{"formula": "VCo2Pd", "sg": "R-3m", "xc": "r2SCAN meta-GGA", "N(EF) [per eV per atom]": 0.58}
{"formula": "NpIn3", "sg": "Pm-3m, cubic", "xc": "r2SCAN meta-GGA", "N(EF) [per eV per atom]": 0.54}
{"formula": "Hf4ZnGe", "sg": "P4/mcc", "xc": "r2SCAN meta-GGA", "N(EF) [per eV per atom]": 0.87}
{"formula": "Ti2Fe3", "sg": "I4/mmm, tetragonal", "xc": "r2SCAN meta-GGA", "N(EF) [per eV per atom]": 0.65}
{"formula": "Y3Ir4Sn4", "sg": "Immm, orthorhombic", "xc": "r2SCAN meta-GGA", "N(EF) [per eV per atom]": 0.52}
{"formula": "ScZr14Nb", "sg": "Amm2, orthorhombic", "xc": "r2SCAN meta-GGA", "N(EF) [per eV per atom]": 1.14}
{"formula": "ZrZnGe", "sg": "P4/nmm, tetragonal", "xc": "r2SCAN meta-GGA", "N(EF) [per eV per atom]": 0.32}
{"formula": "Dy6Ni2Sn", "sg": "Immm, orthorhombic", "xc": "r2SCAN meta-GGA", "N(EF) [per eV per atom]": 0.83}
{"formula": "Fe14RuIr", "sg": "Cmmm", "xc": "r2SCAN meta-GGA", "N(EF) [per eV per atom]": 0.68}
{"formula": "SrLa3Ru", "sg": "Pm-3m, cubic", "xc": "r2SCAN meta-GGA", "N(EF) [per eV per atom]": 0.80}
{"formula": "Rh3Cu4", "sg": "I4/mmm, tetragonal", "xc": "r2SCAN meta-GGA", "N(EF) [per eV per atom]": 0.82}
{"formula": "Na3Ba(O2)4", "sg": "I4/mmm, tetragonal", "xc": "r2SCAN meta-GGA", "N(EF) [per eV per atom]": 0.48}
{"formula": "YbSe4Cl6", "sg": "P-1", "xc": "r2SCAN+rVV10", "N(EF) [per eV per atom]": 0.46}
{"formula": "La2Au3ZnSn4", "sg": "P-4m2, tetragonal", "xc": "r2SCAN meta-GGA", "N(EF) [per eV per atom]": 0.28}
{"formula": "CrNi14Si", "sg": "P4/mmm, tetragonal", "xc": "r2SCAN meta-GGA", "N(EF) [per eV per atom]": 1.10}
{"formula": "SrCa3Zn8", "sg": "R3m", "xc": "r2SCAN meta-GGA", "N(EF) [per eV per atom]": 0.53}
{"formula": "La2Ag2Sn", "sg": "Immm, orthorhombic", "xc": "r2SCAN meta-GGA", "N(EF) [per eV per atom]": 0.78}
{"formula": "Pd2Ag3Au4", "sg": "C2/m, monoclinic", "xc": "r2SCAN meta-GGA", "N(EF) [per eV per atom]": 0.28}
{"formula": "RuPd3In4", "sg": "P4/mmm", "xc": "r2SCAN meta-GGA", "N(EF) [per eV per atom]": 0.30}
{"formula": "Nb3Fe", "sg": "P21/m", "xc": "r2SCAN meta-GGA", "N(EF) [per eV per atom]": 0.74}
{"formula": "Sr2Zn7In", "sg": "P-4m2, tetragonal", "xc": "r2SCAN meta-GGA", "N(EF) [per eV per atom]": 0.44}
{"formula": "AgPdSnS4", "sg": "Imma, orthorhombic", "xc": "r2SCAN meta-GGA", "N(EF) [per eV per atom]": 0.26}
{"formula": "TiFeIr6", "sg": "P4/mmm, tetragonal", "xc": "r2SCAN meta-GGA", "N(EF) [per eV per atom]": 0.73}
{"formula": "ZrPdPt2", "sg": "P4/mmm, tetragonal", "xc": "r2SCAN meta-GGA", "N(EF) [per eV per atom]": 0.13}
{"formula": "TaNi2Pt8", "sg": "C2/m", "xc": "r2SCAN meta-GGA", "N(EF) [per eV per atom]": 0.92}
{"formula": "La2Ir", "sg": "P-3m1, trigonal", "xc": "r2SCAN+rVV10", "N(EF) [per eV per atom]": 0.80}
{"formula": "MgPt5Zn2", "sg": "I4/mmm, tetragonal", "xc": "r2SCAN meta-GGA", "N(EF) [per eV per atom]": 0.45}
{"formula": "La2Cu3AuAl4", "sg": "P-4m2, tetragonal", "xc": "r2SCAN meta-GGA", "N(EF) [per eV per atom]": 0.64}
{"formula": "LaSc3Pt2", "sg": "Pmc2_1, orthorhombic", "xc": "r2SCAN meta-GGA", "N(EF) [per eV per atom]": 0.59}
{"formula": "LaScAg2", "sg": "P4/mmm, tetragonal", "xc": "r2SCAN meta-GGA", "N(EF) [per eV per atom]": 0.81}
{"formula": "Co2PtS4", "sg": "Fd-3m, cubic", "xc": "r2SCAN meta-GGA", "N(EF) [per eV per atom]": 0.45}
{"formula": "BaMgAg2", "sg": "Pmmn, orthorhombic", "xc": "r2SCAN meta-GGA", "N(EF) [per eV per atom]": 0.54}